Computed values

USc$_{2}$Ra$_{3}$O$_{9}$ (space group P-3m1, no. 164)
functional: HSE06
calculated band gap E$_{g}$: 3.46 eV

LaPtSnH2 (space group P63/mmc)
functional: r²SCAN
calculated band gap E$_{g}$: 0.00 eV

NaZnFe2(PO4)3 (space group P212121)
functional: HSE06
calculated band gap E$_{g}$: 3.96 eV

Cu$_{2}$La$_{2}$O$_{2}$SeS (space group P4mm, no. 99)
functional: HSE06
calculated band gap E$_{g}$: 2.79 eV

Yb3InC (space group Pm-3m)
functional: r²SCAN
calculated band gap E$_{g}$: 0.00 eV

BaGeMoO$_{6}$ (space group P312, no. 149)
functional: r²SCAN
calculated band gap E$_{g}$: 2.05 eV

Pb$_{3}$S$_{2}$Te (space group P-3m1, no. 164), P3m1 site ordering, fraction of unlike pairs = 17%
functional: HSE06
calculated band gap E$_{g}$: 0.78 eV

C4H5N3O2 (space group P1), at 6 GPa
functional: HSE06+D3
calculated band gap E$_{g}$: 2.85 eV